Simulation summary

1. ordered PtBr0.5Cl0.5 (R3m, #160): r2SCAN+rVV10 shifted to the HSE06 gap zero-frequency electronic refractive index 3.60, ion-clamped dielectric constant 12.9, refractive index at 589 nm 5.55, long-wavelength Δn 0.503, birefringence at 589 nm 1.707, lowest photon energy with direct absorption coefficient α_dir ≥ 1 μm⁻¹ 1.69 eV
2. GdAgO2 (P6_3/mmc, #194): r2SCAN shifted to the HSE06 gap zero-frequency electronic refractive index 2.11, ion-clamped dielectric constant 4.43, refractive index at 589 nm 2.18, long-wavelength Δn 0.071, birefringence at 589 nm 0.093, V_d 19
3. In2CrPuO8 (Cmmm, #65): r2SCAN shifted to the HSE06 gap zero-frequency electronic refractive index 2.43, ion-clamped dielectric constant 5.90, refractive index at 589 nm 2.70, long-wavelength Δn 0.503, birefringence at 589 nm 0.827, lowest photon energy with direct absorption coefficient α_dir ≥ 1 μm⁻¹ 2.01 eV
4. AuNpO5 (C2/m, #12): r2SCAN shifted to the HSE06 gap + spin-orbit coupling zero-frequency electronic refractive index 2.66, ion-clamped dielectric constant 7.09, refractive index at 589 nm 3.23, long-wavelength Δn 0.710, birefringence at 589 nm 1.271, lowest photon energy with direct absorption coefficient α_dir ≥ 1 μm⁻¹ 2.01 eV
5. Cs2RbUF8 (I-4m2, #119): r2SCAN+U shifted to the HSE06 gap zero-frequency electronic refractive index 1.51, ion-clamped dielectric constant 2.29, refractive index at 589 nm 1.53, long-wavelength Δn 0.009, birefringence at 589 nm 0.010, V_d 54
6. CuSc5Se8 (F-43m, #216): r2SCAN shifted to the HSE06 gap zero-frequency electronic refractive index 2.72, ion-clamped dielectric constant 7.39, refractive index at 589 nm 3.11, lowest photon energy with direct absorption coefficient α_dir ≥ 1 μm⁻¹ 1.95 eV, computed absorption onset relative to the band gap 0.09 eV, lowest photon energy with direct absorption coefficient α_dir ≥ 10 μm⁻¹ 2.82 eV
7. CdSbCl (Ima2): r2SCAN+rVV10 shifted to the HSE06 gap zero-frequency electronic refractive index 2.83, ion-clamped dielectric constant 8.01, refractive index at 589 nm 3.09, long-wavelength Δn 0.270, birefringence at 589 nm 0.678, lowest photon energy with direct absorption coefficient α_dir ≥ 1 μm⁻¹ 0.85 eV
8. BaNi(SeO3)2 (C2/c, #15): r2SCAN+U shifted to the HSE06 gap zero-frequency electronic refractive index 1.85, ion-clamped dielectric constant 3.43, refractive index at 589 nm 1.90, long-wavelength Δn 0.074, birefringence at 589 nm 0.076, V_d 26
9. Ba2GdAg5Se6 (C2/m, #12): r2SCAN+rVV10 shifted to the HSE06 gap zero-frequency electronic refractive index 2.67, ion-clamped dielectric constant 7.13, refractive index at 589 nm 2.99, long-wavelength Δn 0.096, birefringence at 589 nm 0.084, lowest photon energy with direct absorption coefficient α_dir ≥ 1 μm⁻¹ 2.23 eV
10. C18H12CuN6S4 (P-1, #2): r2SCAN+rVV10 shifted to the HSE06 gap zero-frequency electronic refractive index 1.97, ion-clamped dielectric constant 3.89, refractive index at 589 nm 2.00, long-wavelength Δn 0.404, birefringence at 589 nm 0.690, lowest photon energy with direct absorption coefficient α_dir ≥ 1 μm⁻¹ 2.05 eV
11. BaSrMnTe3 (Pnma, #62): r2SCAN+rVV10 shifted to the HSE06 gap zero-frequency electronic refractive index 2.51, ion-clamped dielectric constant 6.32, refractive index at 589 nm 2.77, long-wavelength Δn 0.021, birefringence at 589 nm 0.028, lowest photon energy with direct absorption coefficient α_dir ≥ 1 μm⁻¹ 2.53 eV
12. Ca2TaWO6 (P2_1/m, #11): r2SCAN+U shifted to the HSE06 gap zero-frequency electronic refractive index 2.37, ion-clamped dielectric constant 5.63, refractive index at 589 nm 2.70, long-wavelength Δn 0.226, birefringence at 589 nm 0.391, lowest photon energy with direct absorption coefficient α_dir ≥ 1 μm⁻¹ 1.81 eV
13. V(PO4)(OH) (C2/c, #15): r2SCAN+U shifted to the HSE06 gap zero-frequency electronic refractive index 1.98, ion-clamped dielectric constant 3.92, refractive index at 589 nm 2.06, long-wavelength Δn 0.128, birefringence at 589 nm 0.157, V_d 15
14. Ra3Sc2S6 (I4/mmm, #139): r2SCAN+rVV10 shifted to the HSE06 gap zero-frequency electronic refractive index 2.28, ion-clamped dielectric constant 5.18, refractive index at 589 nm 2.42, long-wavelength Δn 0.056, birefringence at 589 nm 0.101, lowest photon energy with direct absorption coefficient α_dir ≥ 1 μm⁻¹ 2.91 eV
15. Cs3TaTe2S2 (Fmm2, #42): r2SCAN+rVV10 shifted to the HSE06 gap zero-frequency electronic refractive index 2.10, ion-clamped dielectric constant 4.39, refractive index at 589 nm 2.26, long-wavelength Δn 0.112, birefringence at 589 nm 0.221, lowest photon energy with direct absorption coefficient α_dir ≥ 1 μm⁻¹ 2.73 eV
16. CsCaI2Br (P4/mmm, #123): r2SCAN shifted to the HSE06 gap + spin-orbit coupling zero-frequency electronic refractive index 1.80, ion-clamped dielectric constant 3.26, refractive index at 589 nm 1.85, long-wavelength Δn 0.027, birefringence at 589 nm 0.033, V_d 27
17. C13H14N2O4 (P21): r2SCAN+rVV10 shifted to the HSE06 gap zero-frequency electronic refractive index 1.74, ion-clamped dielectric constant 3.03, refractive index at 589 nm 1.78, long-wavelength Δn 0.301, birefringence at 589 nm 0.352, V_d 23
18. TlBiOSe (P4/nmm): r2SCAN shifted to the HSE06 gap + spin-orbit coupling zero-frequency electronic refractive index 3.65, ion-clamped dielectric constant 13.3, refractive index at 589 nm 5.01, long-wavelength Δn 0.382, birefringence at 589 nm 1.222, lowest photon energy with direct absorption coefficient α_dir ≥ 1 μm⁻¹ 0.99 eV
19. Cs2LiLaAt6 (Fm-3m, #225): r2SCAN+rVV10 shifted to the HSE06 gap zero-frequency electronic refractive index 2.06, ion-clamped dielectric constant 4.23, refractive index at 589 nm 2.16, V_d 13, lowest photon energy with direct absorption coefficient α_dir ≥ 1 μm⁻¹ 3.65 eV, computed absorption onset relative to the band gap 0.07 eV
20. NiV2Te2O10 (P-1): r2SCAN+U shifted to the HSE06 gap zero-frequency electronic refractive index 2.38, ion-clamped dielectric constant 5.66, refractive index at 589 nm 2.52, long-wavelength Δn 0.236, birefringence at 589 nm 0.305, V_d 12
21. BaMg2V2O8 (I41/acd): r2SCAN shifted to the HSE06 gap zero-frequency electronic refractive index 1.98, ion-clamped dielectric constant 3.91, refractive index at 589 nm 2.02, long-wavelength Δn 0.039, birefringence at 589 nm 0.042, V_d 30
22. LiFe(SeO4)Cl (P2_1/m, #11): r2SCAN+U shifted to the HSE06 gap zero-frequency electronic refractive index 1.80, ion-clamped dielectric constant 3.23, refractive index at 589 nm 1.83, long-wavelength Δn 0.068, birefringence at 589 nm 0.074, V_d 31
23. Ca4Al2Si2O11 (C2, #5): r2SCAN shifted to the HSE06 gap zero-frequency electronic refractive index 1.75, ion-clamped dielectric constant 3.08, refractive index at 589 nm 1.77, long-wavelength Δn 0.021, birefringence at 589 nm 0.021, V_d 64
24. Cs2CaCdBi2 (P-4m2, #115): r2SCAN shifted to the HSE06 gap + spin-orbit coupling zero-frequency electronic refractive index 3.21, ion-clamped dielectric constant 10.3, refractive index at 589 nm 3.31, long-wavelength Δn 0.332, birefringence at 589 nm 0.094, lowest photon energy with direct absorption coefficient α_dir ≥ 1 μm⁻¹ 0.56 eV